Simulation summary

Within r2SCAN+rVV10, orthorhombic BeSiN2(010)/cubic CdTe(110) is found to have a work of separation per unit area of 0.41 J/m², a minimum interfacial distance of 2.28 Å and an interface dipole barrier of 0.49 eV.

Within r2SCAN+rVV10, wurtz-stannite Cu2ZnSiS4(110)/SnSe(100) (Pnma) is found to have a work of separation per unit area of 0.34 J/m², a minimum interfacial distance of 2.64 Å and an interface dipole barrier of 0.57 eV.

Within r2SCAN+rVV10, MoN(10−10) with a Rh(001) overlayer is found to have an interface separation energy of 3.86 J/m², a Wad (capped at 2γ_metal) of 3.86 J/m², an equilibrium wetting angle θeq of 75.2 deg and an interface spacing of 1.63 Å.

Zr-terminated ZrB2(0001) with a Cu(001) overlayer was studied in r2SCAN+rVV10, where its interface separation energy equals 4.03 J/m², its Wad (capped at 2γ_metal) equals 4.03 J/m², its equilibrium wetting angle θeq equals 6 deg and its interface spacing equals 2.38 Å.

monoclinic B4C(010)/monoclinic YNbO4(010) was studied in r2SCAN+rVV10, where its work of separation per unit area equals 1.59 J/m², its minimum interfacial distance equals 1.42 Å and its interface dipole barrier equals 0.38 eV.

Within r2SCAN+rVV10, trigonal NiTe2(0001)/monoclinic ZrO2(110) (remark: this method failed a lab check: work of separation) is found to have a work of separation per unit area of 0.493 J/m².

Within r2SCAN+rVV10, hcp Lu(10-11)/orthorhombic Ag2GeS3(100) (remark: this method failed a lab check: work of separation) is found to have a work of separation per unit area of 3.44 J/m².

Within r2SCAN+rVV10, orthorhombic NbB(001)/cubic TiN(100), fit 2 is found to have a work of separation per unit area of 2.81 J/m², a minimum interfacial distance of 2.18 Å and a contact potential of 0.694 eV.

cubic SrHg(110)/fluorite CaF2(110) was studied in r2SCAN+rVV10 (remark: this method failed a lab check: work of separation), where its work of separation per unit area equals 1.05 J/m².

Within r2SCAN+rVV10, hexagonal ZrNi3(0001)/monoclinic HfSe3(001) (remark: this method failed a lab check: work of separation) is found to have a work of separation per unit area of 1.87 J/m².

Within r2SCAN+rVV10, Pnnm CrB4(101) on Pnma BaCO3(101) (remark: this method failed a lab check: work of separation) is found to have a work of separation per unit area of 0.640 J/m².

Within r2SCAN+rVV10, antiperovskite Ti3AlN(100)/tetragonal InGaSb2(001) [zincblende (100)] (remark: this method failed a lab check: work of separation) is found to have a work of separation per unit area of 1.99 J/m².

Within r2SCAN+rVV10, rhombohedral GeTe(11-20)/hexagonal SrIn2P2(0001) is found to have a work of separation per unit area of 1.24 J/m² and a minimum interfacial distance of 2.68 Å.

Within r2SCAN+rVV10, cubic KBr(100)/cubic MgSe2(100) is found to have a work of separation per unit area of 0.348 J/m², a minimum interfacial distance of 3.18 Å and an interface dipole barrier of -1.31 eV.

Within r2SCAN+rVV10, monoclinic TiS3(10-1)/cubic Rb2S(110) is found to have a work of separation per unit area of 0.496 J/m², a minimum interfacial distance of 2.11 Å and an interface dipole barrier of 1.75 eV.

orthorhombic AuSn4(010)/cubic RuSi(100) was studied in r2SCAN+rVV10 (remark: this method failed a lab check: work of separation), where its work of separation per unit area equals 2.24 J/m².

Within r2SCAN+rVV10, β-Mo2N(001)/cubic CaSe(100) (remark: this method failed a lab check: work of separation) is found to have a work of separation per unit area of 1.10 J/m².

P4mm PbTiO3(100) on P63/mmc WS2(0001) was studied in r2SCAN+rVV10, where its work of separation per unit area equals 0.50 J/m², its minimum interfacial distance equals 2.85 Å and its interface dipole barrier equals 0.29 eV.

Within r2SCAN+rVV10, cubic LaRh2(110)/cubic NbRuSb(110) (remark: this method failed a lab check: work of separation) is found to have a work of separation per unit area of 3.17 J/m².

hexagonal Co(0001)/rhombohedral MgTiO3(0001) was studied in r2SCAN+rVV10 (remark: this method failed a lab check: work of separation), where its work of separation per unit area equals 0.837 J/m².

Fm-3m HoAs(100) on Fm-3m ScN(100) was studied in r2SCAN+rVV10 (remark: this method failed a lab check: work of separation), where its work of separation per unit area equals 0.741 J/m².

Within r2SCAN+rVV10, Fm-3m Au(100) on Fm-3m LaTe(100) is found to have a work of separation per unit area of 1.85 J/m², a minimum interfacial distance of 2.89 Å and a contact potential of 2.42 eV.

defect chalcopyrite ZnIn2Te4(100)/zinc-blende ZnTe(110) was studied in r2SCAN+rVV10, where its work of separation per unit area equals 0.208 J/m², its minimum interfacial distance equals 2.60 Å and its interface dipole barrier equals 0.473 eV.

Within r2SCAN+rVV10, Pm-3m PrCd(100) on P-3m1 SrMg2As2(0001), fit 2 (remark: this method failed a lab check: work of separation) is found to have a work of separation per unit area of 1.30 J/m².